DFT results

Tl2ZnSnSe4 [I-42m, #121] by DFT-r2SCAN → unit-cell volume (Z = 2) 440.7 Å³